Calculated properties

Formula; Space group; Method; Result
Sn2Ga3CuCa3; P-62m; DFT (r2SCAN); "interband ε2 (0.5 eV) 8.5; interband ε2 (0.75 eV) 27; interband ε2 (1 eV) 61; interband ε2 (1.25 eV) 40; interband ε2 (1.5 eV) 25; interband ε2 (2 eV) 29"
rock-salt tin antimonide; Fm-3m; r²SCAN+rVV10; "interband ε2 (0.5 eV) 0.02; interband ε2 (0.75 eV) 15; interband ε2 (1 eV) 85; interband ε2 (1.25 eV) 67; interband ε2 (1.5 eV) 36; interband ε2 (2 eV) 24"
NiTi4Si; P4/mcc; DFT (r2SCAN); "interband ε2 (3 eV) 16; interband ε2 (5 eV) 8.3"
SnIn4CuS8; R3m; DFT (r2SCAN); "interband ε2 (0.5 eV) 1.1; interband ε2 (0.75 eV) 1.0; interband ε2 (1 eV) 0.72; interband ε2 (1.25 eV) 2.4; interband ε2 (1.5 eV) 1.6; interband ε2 (2 eV) 2.0"